With B1WC, we obtain for wurtzite MgTe (P63mc) a calculated band-gap energy of 3.29 eV. Experiment gives it a band gap of 3.49 eV (β, wurtzite, direct).